First-principles data

With r2SCAN+rVV10, we obtain for Au2 Ba1 Ge1 S4 [#23] a conduction-band effective mass of 0.33 m₀.